Pb3CdSnS5 [Cm, No. 8], neutral Pb-site vacancy (V_Pb) (site 2 of 3), supercell size: 30 atoms, reference: pure elements
functional: r2SCAN
formation enthalpy: 1.3 eV

KFeScS3 [P21/m]
functional: r2SCAN
electron effective mass for density of states calculations: 9.3 m₀
effective density of states in the conduction band at 300 K: 7.1e+20 per cm³
CB1–CB2 separation within the CBM spin channel: 0.07 eV
effective hole mass: 4.0 m₀
mdh*: 4.6 m₀
Nv at 300 K: 2.5e+20 per cm³

C4H4CdN6S4 [C2/c]
functional: r²SCAN+rVV10
number of 4d electrons per cadmium atom in filled states: 10
occupied Cd 4d band center relative to the valence band maximum: -7.77 eV
number of 2p electrons per carbon atom in filled states: 2.1
occupied C 2p band center relative to the valence band maximum: -6.04 eV
number of 2p electrons per nitrogen atom in filled states: 3.7
occupied N 2p band center relative to the valence band maximum: -5.34 eV

stillwellite-type BaBAsO5, hole-type charge carriers
functional: HSE06 with spin–orbit coupling
Seebeck coefficient at 600 K and a carrier concentration of 1e+18 cm⁻³: 724 uV/K
Seebeck coefficient at 600 K and a carrier concentration of 1e+19 cm⁻³: 525 uV/K
Seebeck coefficient at 600 K and a carrier concentration of 1e+20 cm⁻³: 326 uV/K
Seebeck coefficient at 600 K and a carrier concentration of 1e+21 cm⁻³: 116 uV/K

Mn3Cr3Sb2O16 [Cm, No. 8]
functional: HSE06
calculated direct band gap: 1.18 eV
calculated electronic band gap Eg with SOC included: 0.95 eV

AgZn2GaSe4 [I-42m, No. 121]
functional: r2SCAN
crystallographic density Dx: 5.45 g/cm3
energy relative to the most stable decomposition products: 9 meV/atom
energy of cohesion: 3.03 eV/atom

KAuI4 [P21/c]
functional: r²SCAN+rVV10 shifted to the HSE06 gap
n (λ = 589 nm, E at 6° to a): 2.06
index of refraction along b at a wavelength of 589 nm: 2.68
RI at 589 nm (close to the ab-plane normal): 4.06

Pb2PaBr8 [C2/m, No. 12]
functional: r²SCAN+rVV10
convex hull distance ΔE_hull: 77 meV/atom
energy of cohesion: 3.53 eV/atom
crystallographic density Dx: 5.47 g/cm3
formation energy per atom including spin-orbit coupling: -1.217 eV/atom

K3PaSn2S6 [C2/m, No. 12], Sn-site In (In_Sn)
functional: HSE06
remark: further charges may be stable
charge-state transition level (+1/-1) referenced to the VBM: 1.04 eV
charge-state transition level (+1/-1) under the CBM: 1.02 eV

BaBS3 [Pnnm, No. 58]
functional: r²SCAN+rVV10
magnetization M: 0.0 μB per atom

K3SbSeS3 [R3c]
functional: DD-r²SCANH with spin-orbit coupling
DD-r²SCANH Eg(min. direct) − Eg(fundamental): 0.00 eV

(101) TaSn2 surface [I4/mcm, No. 140], 4.3-Å-thick slab
functional: optB88-vdW
calculated energy gap: 0.0 eV